With DFT-r2SCAN, we obtain for hexagonal manganese zinc tin carbide (Mn4ZnSnC2) (space group P-6m2, no. 187) an absolute value of the spin moment μS at the Mn site (SOC included) of 2.61 μB and an absolute value of the spin moment μS at the C site (SOC included) of 0.31 μB.

Calculations on monoclinic barium yttrium gallium sulfide (BaYGaS4) (space group P21/m, no. 11) with DFT-HSE06 yield a computed minimum direct band gap of 2.87 eV and a computed Eg^SOC of 2.65 eV.